Computed values

TiSe2 (titanium diselenide) (P42/mnm) was studied in GFN1-xTB (tight binding) (remark: doubtful: it relaxed to a cell whose proportions differ from the given one's by over 8%), where its average DOS within approximately ±0.2 eV of the Fermi level equals 1.513 states/eV per atom.